Calculated properties

cubic Sr2ZrAlO6 [Fm-3m, cubic] by r2SCAN meta-GGA => density 5.185 g/cm³, average nearest-neighbour interatomic distance 2.094 Å, lattice parameter a 7.931 Å, average distance from the Zr site to its 6 nearest neighbors 2.071 Å
tetragonal AgFeBr4 [P-42c, tetragonal] by r2SCAN+U+rVV10 => ΔE_f -0.5 eV per atom
trigonal MgTi3C2N2 [P-3m1, trigonal] by r2SCAN meta-GGA => volume per atom 10 Å^3/atom
orthorhombic Sc6NiPd2Zn3 [Cmmm, orthorhombic] by GGA-PBEsol => density of states N(E) averaged over approximately E_F ± 0.4 eV 0.725 states/eV per atom, G_H 43.69 GPa, Hill-averaged Young's modulus 114.4 GPa, frequency of the highest optical mode at Γ in the computed cell 257.0 1/cm, ΔH_mix relative to Sc2NiZn (P4/mmm) and Sc2PdZn (P4/mmm) 5.552 meV/atom, polycrystalline Poisson's ratio ν (Hill average) 0.309